Compound; Symmetry; Method; Result
tetragonal RbCoBr4; I4_1/amd; r2SCAN+U+rVV10; volume of the unit cell (Z = 4) 918.2 Å³
BaCu2F8; P-1; r²SCAN; "volume of the unit cell 153.9 Å³; number of atoms in the cell 11"
KBaBi; P63/mmc; r2SCAN+rVV10; "volume of the unit cell (6 atoms) 240.2 Å³; volume per atom 40.03 Å³"
cubic CaRuO3; Pm-3m; GGA-PBEsol; volume of the unit cell (Z = 1) 57.60 Å³
InGaPSb; P3m1; RPBE; "volume of the unit cell 117.2 Å³; number of atoms in the cell 4"
tetragonal ZrPt2Sn3; P-4m2; r2SCAN+rVV10; "volume of the unit cell 262.7 Å³; number of atoms in the cell 12"
tetragonal SrPtAl3; I4mm; GGA-PBEsol; volume of the unit cell (10 atoms) 204.2 Å³
rhombohedral InGaAsSb; R3m; GGA-PBE; volume of the unit cell (hexagonal axes, 12 atoms) 357.8 Å³